DFT results

Q: What does r²SCAN+rVV10 with HSE06 band edges give for a vacant Sb site (Va_Sb) in ordered AlSb0.75As0.25 (P-43m) (at the defect's most favorable μ limit) (remark: further charges may be stable)?
A: The formation energy with Fermi level in mid gap is 2.96 eV.

Task: estimate the r²SCAN with HSE06 band edges result for O-site N (N_O) in nordenskiöldine (CaSnB2O6) (at the defect's most favorable μ limit).
Answer: formation energy with Fermi level in mid gap 2.94 eV

Task: estimate the r²SCAN+rVV10 with HSE06 band edges result for F on Te's site in BiScTe3 (R3m) (site 3a at 0 0 0.82, in the growth that favours it most).
Answer: formation energy with Fermi level in mid gap 1.60 eV

Q: What does r²SCAN with HSE06 band edges give for Ca-site Li (Li_Ca) in WCaO4 (I41/a) (at the defect's most favorable μ limit)?
A: The formation energy with Fermi level in mid gap is 0.65 eV.